Computed values

LDA predicts that Li2Bi2Se3S (Imm2) has a unit cell volume of 359.6 Å³, a number of formula units Z of 2 and a volume per atom of 22.48 Å³.
PBEsol gives bcc Fe (Im-3m) a unit-cell volume (2 atoms) of 21.93 Å³.
r2SCAN predicts that Mo₂CH (I4₁/amd) has a unit cell volume of 153.9 Å³ and a number of atoms in the cell of 16.
PET-OMat-S (machine-learned potential) predicts that MgZn₃O₄ (Pm) has a unit cell volume (8 atoms) of 98.88 Å³ and a volume per atom of 12.36 Å³.
r2SCAN+rVV10 predicts that MoB₂S₄ (P6₃/mmc) has a unit cell volume of 217.6 Å³ and a number of formula units Z of 2.
r2SCAN predicts that K2HgCl4 (C2/m) has a volume of the unit cell of 408.0 Å³ and a number of formula units Z of 2.
PBE+D2 predicts that MgCdTe₂ (P4̄m2) has a cell volume of 136.0 Å³, a number of atoms in the cell of 4 and a volume per atom of 33.99 Å³.
r2SCAN predicts that Gd₂ZrN₃ (P3̄m1) has a cell volume V (6 atoms) of 84.24 Å³.
PET-OMat-S (machine-learned potential) predicts that Fe5Ga (P-3m1) has a unit cell volume (Z = 1) of 70.87 Å³.
PBEsol gives AuPbAsO₄ (P1̄) a unit cell volume of 223.7 Å³ and a number of formula units Z of 2.
r2SCAN predicts that Eu₂PI (R3̄m) has a unit cell volume (hexagonal axes) of 382.6 Å³, a number of atoms in the cell of 12 and a volume per atom of 31.88 Å³.
PBEsol gives Ca₂AgPdZn (C2/c) a cell volume (20 atoms) of 435.1 Å³ and a volume per atom of 21.75 Å³.
r2SCAN predicts that spinel cadmium chromium selenide (Fd3̄m) has a unit cell volume of 1263 Å³ and a number of formula units Z of 8.
HSE06 gives cation-ordered orthorhombic zinc titanium nitride a conventional cell volume (Z = 4) of 191.7 Å³.
SevenNet-0 (machine-learned potential) gives PtPdAu₂ (P2/m) a unit-cell volume (Z = 1) of 67.22 Å³.
r2SCAN gives SrMgSn₆ (Amm2) a volume of the conventional unit cell of 463.5 Å³ and a number of formula units Z of 2.